{"compound": "BeAl2SiAs4", "space_group": "I-4", "method": "r²SCAN", "volume of the conventional unit cell (Z = 2) [Å³]": 333.3}
{"compound": "MoN2Ti", "space_group": "P63/mmc", "method": "WC", "volume of the conventional unit cell (Z = 2) [Å³]": 77.76}
{"compound": "AgMnNpS4", "space_group": "Imma", "method": "r²SCAN", "volume of the conventional unit cell [Å³]": 615.2, "number of formula units Z": 4}
{"compound": "OsAl2", "space_group": "I4/mmm", "method": "PET-OMAD-S (machine-learned potential)", "volume of the conventional unit cell [Å³]": 82.70, "number of atoms in the cell": 6, "volume per atom [Å³]": 13.78}
{"compound": "PtS2Se4Sn2", "space_group": "Cm", "method": "PET-OMAD-S+D3(BJ) (machine-learned potential)", "volume of the conventional unit cell [Å³]": 377.6, "number of formula units Z": 2}
{"compound": "Al2InO6Ti", "space_group": "P-1", "method": "r2SCAN+U", "volume of the conventional unit cell [Å³]": 226.0, "number of atoms in the cell": 20}
{"compound": "Pb4Se3Te", "space_group": "Cmmm", "method": "GFN1-xTB (tight binding)", "volume of the conventional unit cell [Å³]": 432.1, "number of formula units Z": 2}
{"compound": "NbO10Ta3", "space_group": "Pm", "method": "r²SCAN", "volume of the conventional unit cell (14 atoms) [Å³]": 241.7}
{"compound": "CdSSeZn", "space_group": "Pmm2", "method": "Stillinger-Weber (force field)", "volume of the conventional unit cell (4 atoms) [Å³]": 95.00}
{"compound": "orthorhombic Gd2O5Ti", "method": "r²SCAN", "volume of the conventional unit cell (Z = 4) [Å³]": 445.1}
{"compound": "AgAsCO", "space_group": "P21/m", "method": "HSE06+D3", "volume of the conventional unit cell (Z = 2) [Å³]": 178.9}
{"compound": "KNaTe", "space_group": "P4/nmm", "method": "HSE", "volume of the conventional unit cell [Å³]": 210.8, "number of atoms in the cell": 6}
{"compound": "MgZrTe2", "space_group": "P63/mmc", "method": "GGA-PBEsol", "volume of the conventional unit cell [Å³]": 196.1, "number of formula units Z": 2}
{"compound": "BaBr6NaTb", "space_group": "P-31c", "method": "r2SCAN+rVV10", "volume of the conventional unit cell [Å³]": 638.1, "number of formula units Z": 2, "volume per atom [Å³]": 35.45}
{"compound": "Ba2CrOsO6", "space_group": "P-3m1", "method": "r2SCAN+U", "volume of the conventional unit cell [Å³]": 144.0, "number of formula units Z": 1}
{"compound": "AlGa2N4Sc", "space_group": "Pmm2", "method": "r2SCAN+D3(BJ)", "volume of the conventional unit cell (8 atoms) [Å³]": 93.85}
{"compound": "CaAlSiH", "space_group": "P3m1", "method": "GGA-PBE", "volume of the conventional unit cell [Å³]": 69.88, "number of atoms in the cell": 4}
{"compound": "Fe2S3", "space_group": "C2/m", "method": "GGA-PBEsol", "volume of the conventional unit cell (Z = 4) [Å³]": 290.2}
{"compound": "CaCs2O4Si", "space_group": "P21/m", "method": "r²SCAN", "volume of the conventional unit cell (Z = 2) [Å³]": 298.9}
{"compound": "Ag7Au2", "space_group": "P-31m", "method": "r²SCAN", "volume of the conventional unit cell [Å³]": 155.9, "number of atoms in the cell": 9}
{"compound": "La5PdSn2", "space_group": "I4/mmm", "method": "PET-OMAD-S (machine-learned potential)", "volume of the conventional unit cell [Å³]": 450.2, "number of atoms in the cell": 16, "volume per atom [Å³]": 28.14}
{"compound": "TaNb4CN4", "space_group": "I4mm", "method": "GGA-PBEsol", "volume of the conventional unit cell [Å³]": 212.7, "number of atoms in the cell": 20}
{"compound": "NbSi2Ti", "space_group": "Pmm2", "method": "GGA-PBEsol", "volume of the conventional unit cell [Å³]": 59.33, "number of formula units Z": 1}
{"compound": "Co2Ni4PdRu", "space_group": "P-4m2", "method": "SevenNet-l3i5 (machine-learned potential)", "volume of the conventional unit cell (Z = 1) [Å³]": 94.57}